Calculated properties

Y₅SbAs₄ [I4/m, no. 87]
functional: r²SCAN+rVV10
ε1 at 633 nm: 8.2
imaginary part of the dielectric constant at a wavelength of 633 nm: 11

V₄CuAlC₂ [P6̄m2, no. 187]
functional: r²SCAN
ε1 at 633 nm: -0.54
imaginary part of the dielectric constant at a wavelength of 633 nm: 17

La2BiN [P4/nmm]
functional: r²SCAN+rVV10
ε1 at 633 nm: 13
imaginary part of the dielectric constant at a wavelength of 633 nm: 7.5

Pd5PtSn4 [Immm]
functional: r²SCAN
ε1 at 633 nm: -0.35
imaginary part of the dielectric constant at a wavelength of 633 nm: 18